We ran r2SCAN+rVV10 on MgBe₂Te₃ [Cmc2₁] and found that its unit cell volume (Z = 4) is 618.0 Å³ and its volume per atom is 25.75 Å³.
We ran DFT-PBE on TaNbSe₃ [P2₁/m] and found that its volume of the unit cell (Z = 2) is 205.1 Å³.
We ran DFT-PBE on CuPt-ordered GaAlAs₂ and found that its unit cell volume (hexagonal axes) is 285.5 Å³, its number of formula units Z is 3 and its volume per atom is 23.79 Å³.
We ran DFT-PBEsol on Ni5Ag4 [I4/m] and found that its unit-cell volume (Z = 2) is 240.8 Å³.
When CrGeTe₃ (chromium germanium tritelluride) [R3̄] is calculated with r2SCAN+rVV10, the unit-cell volume (hexagonal axes) is 850.2 Å³ and the number of atoms in the cell is 30.
We ran DFT-PBE on trigonal Te [P3121] and found that its unit cell volume (3 atoms) is 104.2 Å³.
We ran PET-MAD-S 1.6 (machine-learned potential) on InP (indium monophosphide) and found that its cell volume V is 205.7 Å³ and its number of atoms in the cell is 8.
We ran MACE-MPA-0 (machine-learned potential) on Be₂Sn₂PAs₃ [C2] and found that its cell volume (16 atoms) is 351.0 Å³.
We ran DFT (LDA) on Zn₄Te₃S [Cm] and found that its unit-cell volume is 400.7 Å³ and its number of formula units Z is 2.
We ran DFT-PBEsol on LaB6 [Pm-3m] and found that its cell volume is 70.53 Å³, its number of atoms in the cell is 7 and its volume per atom is 10.08 Å³.
We ran LAK on Zr₂Pt₃Pd₃ [Pmmm] and found that its unit-cell volume (Z = 1) is 135.5 Å³ and its volume per atom is 16.93 Å³.
When Zr2Te [C2/m] is calculated with r2SCAN+rVV10, the unit cell volume is 596.2 Å³, the number of formula units Z is 8 and the volume per atom is 24.84 Å³.
We ran DFT-PBE on CoNi3O6 [R3] and found that its cell volume (hexagonal axes, 30 atoms) is 272.4 Å³ and its volume per atom is 9.082 Å³.
When Co3Cu4 [R3] is calculated with MACE-MPA-0 (machine-learned potential), the cell volume V (hexagonal axes) is 241.4 Å³, the number of formula units Z is 3 and the volume per atom is 11.50 Å³.
We ran rigid-ion Morse (force field) on BaSr₂O₃ [C2/c] and found that its unit cell volume is 438.2 Å³ and its number of formula units Z is 4.
We ran MACE-MPA-0 (machine-learned potential) on Ga₃ScO₆ [Cm] and found that its conventional cell volume is 218.6 Å³ and its number of atoms in the cell is 20.
We ran DFT (r2SCAN) on 2H-ScCuO2 [P63/mmc] and found that its unit cell volume is 101.7 Å³, its number of formula units Z is 2 and its volume per atom is 12.71 Å³.
We ran DFT (r2SCAN) on Ti₁₂SnBi₃ [Pmmm] and found that its unit cell volume (Z = 1) is 297.9 Å³.
We ran DFT (r2SCAN) on Ta₈AlGaGe₂ [P422] and found that its unit cell volume is 201.4 Å³, its number of atoms in the cell is 12 and its volume per atom is 16.79 Å³.
When RhPt [Pmmn] is calculated with PET-OMAD-S (machine-learned potential), the conventional cell volume (Z = 2) is 56.84 Å³ and the volume per atom is 14.21 Å³.
When CoIr₆Ga₅ [Immm] is calculated with DFT (r2SCAN), the unit cell volume (24 atoms) is 327.8 Å³ and the volume per atom is 13.66 Å³.
When Na₃HCl₂ [P3̄m1] is calculated with DFT-PBEsol, the unit cell volume (6 atoms) is 117.6 Å³ and the volume per atom is 19.60 Å³.
When Nb₃PoAt₇ [P3m1] is calculated with r2SCAN+rVV10, the volume of the unit cell is 384.1 Å³ and the number of atoms in the cell is 11.
We ran rev-vdW-DF2 on Hf₂MoSe₂Te₄ [P3m1] and found that its volume of the conventional unit cell (9 atoms) is 243.4 Å³.